- scandium carbodiimide (Sc₂(CN₂)₃) (R-3c), hafnium-for-scandium substitution, in equilibrium with the phases into which the crystal would decompose: r2SCAN with HSE06 band edges (remark: further charges may be stable) formation energy with Fermi level at valence band top (charge +1) -2.02 eV, formation energy with Fermi level at valence band top (charge -1) 5.65 eV
- FeLaSi₂ (P-1): r2SCAN magnetic moment 0.00 μB/atom
- HgMgSe₂ (Pmn2₁): Boltzmann equation in r2SCAN+rVV10 share of the lattice thermal conductivity that is tunnelling between modes at 300 K by the Boltzmann equation in r2SCAN 14.08 %, ratio of the best direction's lattice thermal conductivity to the worst's at 300 K by the Boltzmann equation in r2SCAN 2.47, lattice thermal conductivity in its worst direction at 300 K by the Boltzmann equation in r2SCAN 0.43 W/(m K), mean width of the phonons, as a share of their frequency, at 300 K by the Boltzmann equation in r2SCAN 6.11 %, mean lattice thermal conductivity in r2SCAN with dispersion forces at 300 K 0.736 W/(m K)
- LaAlMoO6 (P312): r2SCAN field gradient Vzz (O) 2.24 ×10²¹ V/m², field gradient's asymmetry (O) 0.33, quadrupole coupling size (O) 1.39 MHz, highest NQR line (O) 0.408 MHz
- Sn₂InSe₃ (I4/mmm): r2SCAN+rVV10 mean interband ε2 from 800 to 2500 nm 20
- Sc2Rh3Al (Cmmm): r2SCAN states at the Fermi level 0.16 per eV per atom
- Ni6ZnGa (P4/mmm): r2SCAN electrons per atom (filled shells, Ga 4p) 2.6, band centre from the Fermi level (filled shells, Ga 4p) -4.34 eV
- Fe₃Br₈ (C2/m): r2SCAN+U+rVV10 electron density of states mass 14 m_e, effective density of conduction states at 300 K 1.4e+21 per cm³, distance to the next conduction band of its spin 0.00 eV, hole mass 2.1 m_e, hole density of states mass 2.7 m_e, effective density of valence states at 300 K 1.1e+20 per cm³
- melt-quenched amorphous Al₄₀O₆₀, manganese-for-aluminum substitution, mean over sites: HSE06 (remark: this method missed its lab check; a learned potential made the glass) vertical level above valence band (charge +1 to 0) 2.91 eV, vertical level below conduction band (charge +1 to 0) 2.55 eV, vertical level above valence band (charge 0 to -1) 4.94 eV, vertical level below conduction band (charge 0 to -1) 0.52 eV, vertical level above valence band (charge -1 to 0) 1.32 eV, vertical level below conduction band (charge -1 to 0) 4.14 eV
- KGeO₂H (Cmcm): r2SCAN lowest optical phonon at the zone centre (negative if imaginary) -28.11 cm⁻¹, mean electronic relative permittivity 2.178, long-wavelength refractive index (mean over directions) 1.476
- HfInBa₂O₆ (Fm-3m): r2SCAN interband ε2 (3 eV) 0.04, interband ε2 (5 eV) 0.00
- AlO₄C (Ama2): r2SCAN+rVV10 calculated band gap 1.45 eV
- CaYCuAl (F-43m): HSEsol elastic constant C44 46.96 GPa, Poisson's ratio (Hill average) 0.277, longitudinal speed of sound in a polycrystal 4.858 km/s, transverse speed of sound in a polycrystal 2.700 km/s, elastic Debye temperature 315.5 K
- AlZr₃P (Cmcm): PBEsol lowest optical phonon at the zone centre (negative if imaginary) 82.10 cm⁻¹
- In₂CuTlTe₄ (I-4): r2SCAN formation energy -0.28 eV/atom
- NiV₂Si₂ (C2/m): r2SCAN volume 12.8 Å³/atom
- tantalum ditelluride (TaTe₂) (C2/m): r2SCAN+rVV10 shear modulus 19.5 GPa, Young's modulus 49.4 GPa, Poisson ratio 0.26, density 8.76 g/cm³, hydrostatic bulk modulus 29.0 GPa, universal anisotropy index 6.9 [measured: TaTe2 (phase not stated): density 9.4 g/cm³ (monoclinic)]
- SnIn₂Sr₈ (C2/m): r2SCAN nearest neighbours (Sr–In) 3.38 Å, nearest neighbours (Sr–Sn) 3.46 Å
- melt-quenched amorphous 26.6La₂O₃-49.4ZrO₂-24.1HfO₂ (mol%): r2SCAN (remark: a learned potential made the glass) static dielectric constant 23.779
- NpMnCd₂O₆ (R-3): r2SCAN+U formation energy -2.23 eV/atom
- Gd₄Po₃S₄ (C2/m): r2SCAN+rVV10 mean Bader charge (Gd) 1.85 e, mean Bader charge (Po) -0.76 e, mean Bader charge (S) -1.28 e
- Sr2PtZnN (P21/m): r2SCAN calculated band gap 0.00 eV
- Ag(111) on Ta2O5(100) (B-type pentoxide structure): r2SCAN+rVV10 (remark: this method failed a lab check: a work of adhesion's change between two substrates) work of separation 0.630 J/m², work of adhesion (at most twice the metal's surface energy) 0.629 J/m², contact angle 119 degrees
- Mg₃Ba₂F₁₀ (C2/m), barium-site vacancy, site 4i at 0.11 0 0.72: r2SCAN with HSE06 band edges (remark: further charges may be stable) transition level above valence band (-1/-2) 2.98 eV, transition level below conduction band (-1/-2) 6.51 eV
- BaCaSb4 (Pm): r2SCAN+rVV10 field gradient Vzz (Ba) -2.55 ×10²¹ V/m², field gradient's asymmetry (Ba) 0.71, quadrupole coupling size (Ba) 14.5 MHz, highest NQR line (Ba) 7.85 MHz, field gradient Vzz (Ca) 0.98 ×10²¹ V/m², field gradient's asymmetry (Ca) 0.57
- Pt₄Mg₃Ge₄ (Immm): r2SCAN mean Bader charge (Mg) 1.63 e, mean Bader charge (Pt) -1.55 e, mean Bader charge (Ge) 0.32 e
- Al₃GaP₃As, (11-20) thin film, about 10 Å thick (on the ordered crystal's own axes), with Sb for the outermost As: HISS+SOC calculated band gap 2.41 eV
- Cs2LiMn(CN)6 (Fm-3m): r2SCAN energy above hull 164 meV/atom, cohesive energy 5.25 eV/atom, density 2.68 g/cm³
- copper dichromate (CuCr₂O₇) (C2/c): r2SCAN+U+rVV10 volume 13.9 Å³/atom
- Ta₂AlTiC₄ (P2/m): PBEsol resistivity at 300 K 16.5 μΩ cm
- Li2CuI4 (P-42m): r2SCAN+rVV10 shifted to the HSE06 gap refractive index at 589 nm (across c) 1.90, refractive index at 589 nm (along c) 2.01
- Ti₃C₂Cl₂–monolayer PdSe₂ interface: r2SCAN+rVV10 unrelaxed work of separation 0.231 J/m², spacing 3.28 Å, work function of the contact 4.56 eV, change of vacuum level on adding the sheet 0.0914 eV